First-principles data

crystal & space group & theory & result \\
\hline
In3La & I4/mmm, #139 & r²SCAN & number of electrons in occupied 5p states per In atom 1.8; normalized first moment of the occupied In 5p projected density of states about EF -2.35 eV \\
Sn2PtRh & P-3m1, #164 & r²SCAN & absorption cross section per particle volume (C_abs/V) for a small sphere immersed in water, 400 to 700 nm 20 μm²/μm³; absorption cross section per particle volume (C_abs/V) for a small sphere immersed in water, 700 to 1350 nm 6.8 μm²/μm³ \\
BaRh2B2N & I4/mmm & r²SCAN & modulus of elasticity in shear 53.1 GPa; Young's modulus (Y) 144 GPa; Poisson's ratio σ 0.36; theoretical density 7.89 g/cm3; bulk modulus −V(∂P/∂V) 170 GPa; universal elastic anisotropy index 9.1 \\
CaAl7 & Fm-3m & r²SCAN & B0 72 GPa \\